aluminium diboride [No. 191]; r2SCAN; cell volume (3 atoms) 25.35 Å³; volume per atom 8.450 Å³